Computed values

We ran band alignment in G0W0 (on r²SCAN's bands) on Cd7P2O4S6F4(001) surface in P-4, No. 81 and found that its surface ionisation energy by G0W0 at the most stable face is 8.55 eV and its surface electron affinity by G0W0 is 5.77 eV. When ordered K0.5Li0.5BiS2(001) surface in Cmcm, No. 63 is calculated with band alignment in G0W0 (on r²SCAN's bands), the surface ionisation energy by G0W0 at the most stable face is 4.94 eV and the surface electron affinity by G0W0 at the most stable face is 3.28 eV. When a (100)-oriented surface of barium bismuth oxide (Ba2Bi2O5) in P2_1/c, No. 14 is calculated with band alignment in G0W0 (on r²SCAN's bands), the surface ionisation energy by G0W0 at the most stable face is 5.79 eV and the surface electron affinity by G0W0 at the most stable face is 2.58 eV.